tetragonal Y3PtNi2 (space group P4/mmm) by r²SCAN => lowest optical phonon at the zone centre (negative if imaginary) 56.76 cm⁻¹
trigonal CaBiIrO6 (space group P-31c) by r²SCAN => field gradient Vzz (O) 8.79 ×10²¹ V/m², field gradient's asymmetry (O) 0.42, quadrupole coupling size (O) 5.44 MHz, highest NQR line (O) 1.58 MHz
monoclinic BiCo2GaS6 (space group P2_1/m) by r2SCAN + spin-orbit coupling => valence spin splitting 0.00 meV, valence spin splitting coefficient α 0.00 eV Å, conduction spin splitting 0.00 meV, conduction spin splitting coefficient α 0.00 eV Å
Ni3Ir (space group I4/mmm) by r²SCAN => mean Bader charge (Ni) 0.18 e, mean Bader charge (Ir) -0.53 e
chlorine at an interfacial interstitial position in the NiSi(212)/Si(001) contact, at a coverage of 1.69 × 10¹⁴ atoms cm⁻² by r²SCAN (remark: another sort of site lies lower; the contact is strongly strained; an idealized interface; this method failed its lab check) => energy relative to the main interface site (as an interstitial, in the interior of Si) 2.16 eV, energy relative to the main interface site (as an interstitial, in the interface) 0.00 eV, energy relative to the main interface site (in place of Si, in the interface) 0.05 eV, energy relative to the main interface site (in place of Si, in the interior of NiSi) 2.11 eV, energy relative to the main interface site (as an interstitial, in the interior of NiSi) 4.19 eV
triclinic C2H9B3Cl2N4 (space group P-1) by r2SCAN+rVV10 => energy above hull 137 meV/atom, cohesive energy 4.50 eV/atom, density 1.52 g/cm³
tetragonal Ta4AlSi (space group I422) by r²SCAN => calculated band gap 0.0 eV
cubic cobalt sulfarsenide (space group P2_13) by HSE06 => calculated band gap 1.8 eV [measured: CoAsS (cobaltite, Pca21): band gap 0.75 eV (298 K)]
La2CuZn3 (space group Pmm2) by r²SCAN => width of hyperbolic range 0.00 eV, mean interband ε2 from 800 to 2500 nm 44
monoclinic Cs2CeCl4F2 (space group C2/m) by r2SCAN+rVV10 => energy above hull 27 meV/atom, cohesive energy 4.27 eV/atom, density 3.74 g/cm³
cubic Mg8Sn3Ge (space group Pm-3m) by r2SCAN shifted to the HSE06 gap => refractive index at long wavelengths 3.93, electronic permittivity 15.4, refractive index at 589 nm 5.63, onset of direct absorption at 1 per μm 1.57 eV, calculated onset above band gap 1.20 eV, onset of direct absorption at 10 per μm 2.16 eV
VRhIr2 (space group Amm2) by r²SCAN => unscreened plasma energy of free electrons 4.80 eV, least unscreened plasma energy over polarisations 4.51 eV, sunlight absorbed by an opaque piece 34 %, daylight through a 10 nm film 6 %, width of hyperbolic range 0.00 eV, mean interband ε2 from 800 to 2500 nm 45